DFT results

crystal  space group  functional  remark  result
triclinic BaAg2GeSe3S  P1, No. 1  HSE06+SOC  -  largest principal value of the undoped σ/τ tensor at 600 K 7e-05 ×10¹⁸ per Ω m s; largest principal value of the undoped σ/τ tensor at 900 K 0.0050 ×10¹⁸ per Ω m s; electrical conductivity divided by relaxation time (undoped, second-best conducting axis, 600 K) 6.1e-05 ×10¹⁸ per Ω m s; electrical conductivity divided by relaxation time (undoped, second-best conducting axis, 900 K) 0.0043 ×10¹⁸ per Ω m s; smallest eigenvalue of the σ/τ tensor at zero doping and 600 K 4.6e-05 ×10¹⁸ per Ω m s; smallest eigenvalue of the σ/τ tensor at zero doping and 900 K 0.0032 ×10¹⁸ per Ω m s
Ba3P4  Fdd2  r²SCAN+SOC  The undoped crystal's own electrons and holes change the coefficient by 10 μV/K or more up to 10¹⁸ per cm³ at 600 K and up to 10¹⁹ at 900 K, and the second set's often at heavier doping and lower temperature too. Those values, of which some even have their sign reversed, hang on the gap, and on giving electrons and holes the same relaxation time. r2SCAN usually makes a gap too narrow. HSE06 gives these bands a gap of 1.09 eV  electrical conductivity per relaxation time σ/τ of the undoped material at room temperature 3e-06 ×10¹⁸ per Ω m s; electrical conductivity per relaxation time σ/τ of the undoped material at 600 K 0.0064 ×10¹⁸ per Ω m s; electrical conductivity per relaxation time σ/τ of the undoped material at 900 K 0.12 ×10¹⁸ per Ω m s